Computed values

With r2SCAN, we obtain for the (0001) face of Sc$_{2}$Ta$_{3}$Hg$_{2}$C$_{4}$ [R-3m] a workfunction of 4.17 eV. With r2SCAN, we obtain for the (001) face of NdOs$_{2}$Si$_{2}$ [I4/mmm] (top layer a half layer of Nd, then Si) a workfunction of 2.21 eV. Calculations on the (111) face of Cr23C6-type Co$_{23}$B$_{6}$ (top layer 3 Co, then 3 Co and 3 B) with r2SCAN yield a workfunction of 4.53 eV. Calculations on the (100) face of Fe$_{4}$Pt$_{2}$Pd$_{3}$ [C2/m] (16.0 Å film) with PBEsol yield a workfunction of 4.68 eV. Calculations on the (211) face of dicobalt boride [I4/mcm] with r2SCAN yield a workfunction of 4.95 eV. Calculations on the (0001) surface of Sc3Mg2Tc [P-3m1] with r2SCAN+rVV10 yield a workfunction of 3.64 eV. Calculations on the (100) face of ThCr2Si2-type RbCo$_{2}$Se$_{2}$ (7.6 Å film) with PBEsol yield a workfunction of 3.36 eV. With r2SCAN, we obtain for the (0001) face of YRu$_{3}$Si$_{2}$ [P6/mmm] (top layer 3 Ru, then YSi$_{2}$) a workfunction of 4.68 eV. With r2SCAN, we obtain for the (011) face of Y$_{3}$Cu [Pnma] a workfunction of 3.19 eV. With r2SCAN, we obtain for the (101) face of Na$_{2}$Ti$_{2}$Sb$_{2}$O [I4/mmm] (top layer a half layer of Na, then TiO) a workfunction of 2.28 eV. Calculations on the (001) surface of La2NiRhZn4 [Amm2] (ending in La over 2 Zn and Ni) with r2SCAN yield a workfunction of 2.59 eV. Calculations on the (001) face of Mo$_{8}$P$_{5}$ [Pm] (top layer Mo, then Mo and P) with r2SCAN yield a workfunction of 4.51 eV.